| Crystal | Space group | Method | Result |
|---|---|---|---|
| FrK2Au3Bi2 | R-3m | r2SCAN+rVV10 | in-plane (ab) electron effective mass 0.16 m0; electron effective mass along the c axis 0.50 m0 |
| Cr2Ba2RbF11 | I4/mmm | r2SCAN+U | in-plane (ab) electron effective mass 7.8 m0; electron effective mass along the c axis 3.1 m0 |
| Sn2P2S6 | P21/c | r2SCAN | electron effective mass m* along a direction tilted 4° from the reciprocal axis a* 0.25 m0; electron mass 4° off the c-axis 1.6 m0; electron effective mass along b 3.0 m0 |
| Fe4O21As3 | Cmm2 | r2SCAN+U | electron effective mass along the c axis 31 m0 |
| S4Br2O15 | P1 | r2SCAN+rVV10 | electron effective mass along b 0.52 m0; electron mass 15° off the c-axis 24 m0 |
| Li2PbO3 | C2/c | r2SCAN | electron effective mass m* along a direction tilted 4° from the reciprocal axis a* 0.41 m0; electron mass transverse to that direction 0.42 m0 |
| Ni2MgF6 | P-31m | r2SCAN+U | in-plane (ab) electron effective mass 33 m0 |
| RbK2In3Br6 | C2/m | r2SCAN+rVV10 | electron effective mass along a direction 20° from [101] 0.39 m0; electron effective mass along b 0.40 m0; electron effective mass along a direction 21° from [10−1] 0.66 m0 |
| PuB2O6 | C2 | r2SCAN+rVV10 | electron effective mass along b 6.1 m0 |
| ordered Rb2.5K0.5Bi | P-6m2 | r2SCAN+rVV10 | in-plane (ab) electron effective mass 0.14 m0; electron effective mass along the c axis 0.094 m0 |
| Ga2PbSb2O7 | R32 | r2SCAN | in-plane (ab) electron effective mass 0.64 m0 |
| Al2MgCa2Si3O12 | P-1 | r2SCAN | electron effective mass along a direction 18° from [111] 0.44 m0; electron effective mass along a direction 18° from [1−10] 0.48 m0; electron effective mass along a direction 10° from [10−1] 0.49 m0 |
| ErNaO2 | R-3m | r2SCAN | in-plane (ab) electron effective mass 0.40 m0; electron effective mass along the c axis 0.44 m0 |
| α-manganese monotelluride | P6_3/mmc | r2SCAN | in-plane (ab) electron effective mass 0.60 m0; electron effective mass along the c axis 2.4 m0 |
| Sc2BaTe4 | Cmcm | r2SCAN+rVV10 | a-axis electron effective mass 0.29 m0; electron effective mass along b 0.68 m0; electron effective mass along the c axis 0.99 m0 |
| Ca2CuO2Cl2 | I4/mmm | r2SCAN | in-plane (ab) electron effective mass 0.85 m0 |
| C20H34N2NiO4P2S4 | P-1 | r2SCAN+rVV10 | me* at 3° from a 12 m0 |
| Mn2Ba2F11 | P3_2 | r2SCAN+U | electron effective mass along the c axis 2.5 m0 |
| AgPb2IBr4 | C2/m | r2SCAN+rVV10 | electron effective mass along b 0.36 m0; electron mass 13° off the c-axis 0.47 m0; electron effective mass m* along a direction tilted 13° from the reciprocal axis a* 1.8 m0 |
| UBi3Rb3S8 | R-3m | r2SCAN+rVV10 | in-plane (ab) electron effective mass 6.1 m0; electron effective mass along the c axis 16 m0 |
| CsPrC2O6 | P-1 | r2SCAN | electron effective mass along a direction 24° from [111] 1.8 m0; electron effective mass along a direction 6° from [1−11] 1.9 m0; electron effective mass along a direction 19° from [10−1] 2.9 m0 |
| UCs2F6 | Immm | r2SCAN+U | a-axis electron effective mass 14 m0 |
| SrB2O4 | Cccm | r2SCAN | a-axis electron effective mass 0.50 m0; electron effective mass along b 1.6 m0; electron effective mass along the c axis 2.1 m0 |
| SrSiO3 (strontium metasilicate) | Pna2_1 | r2SCAN | a-axis electron effective mass 0.51 m0; electron effective mass along the c axis 0.52 m0; electron effective mass along b 0.53 m0 |
| Rb3HgNi2F9 | P-3m1 | r2SCAN+U | in-plane (ab) electron effective mass 0.70 m0; electron effective mass along the c axis 0.80 m0 |
| Rh2MnK2S6 | C2/m | r2SCAN | electron effective mass along b 2.0 m0; a-axis electron effective mass 3.6 m0; effective mass of electrons along the ab-plane normal 17 m0 |
| NpTl3Sb2Se6 | C2/m | r2SCAN+rVV10 | electron effective mass along a direction 7° from [10−1] 0.14 m0; electron effective mass along a direction 12° from [101] 0.34 m0; electron effective mass along b 0.35 m0 |
| LiGaCl4 (lithium tetrachlorogallate) | I-4 | r2SCAN+rVV10 | in-plane (ab) electron effective mass 0.65 m0; electron effective mass along the c axis 0.76 m0 |
| MgIn2SnBr6 | R3 | r2SCAN+rVV10 | in-plane (ab) electron effective mass 0.67 m0; electron effective mass along the c axis 0.55 m0 |
| Pd2ZnK2O6 | C2/m | r2SCAN | electron effective mass along a direction 19° from [10−1] 1.4 m0; electron effective mass along b 1.9 m0; electron effective mass along a direction 8° from [101] 7.5 m0 |
| CoAgCl4 | P2/c | r2SCAN+U+rVV10 | effective mass of electrons along the ab-plane normal 1.4 m0; a-axis electron effective mass 4.9 m0; electron effective mass along b 6.1 m0 |
| SnCr2KO8 | P1 | r2SCAN+U | electron effective mass m* along a direction tilted 6° from the reciprocal axis a* 8.2 m0; conduction-band effective mass at 14° to the b direction 12 m0; electron effective mass in a direction tilted 12 degrees from the perpendicular to the ab plane 26 m0 |